DFT results

| Formula | Space group | Functional | Imaginary part of the film's refractive index at 365 nm | Real part of the film's complex refractive index at 365 nm |
|---|---|---|---|---|
| Y5NiSe4 | I4/m | r²SCAN, with independent particles | 1.13 | 2.47 |
| ScCo3B2 | P6/mmm, #191 | r²SCAN, with independent particles | 2.39 | 2.53 |
| Ta5GeSi2 | I4/mcm, #140 | r²SCAN, with independent particles | 2.29 | 2.91 |
| Cr3Mn2Cu2Al3Si8 | P4/mmm | r²SCAN, with independent particles | 2.22 | 4.19 |
| Sc3IrSi3 | C2/m, #12 | r²SCAN, with independent particles | 2.34 | 2.65 |